Simulation summary

CaHAt₂ (P1̄) / r2SCAN+rVV10 / unit-cell volume (Z = 2): 282.5 Å³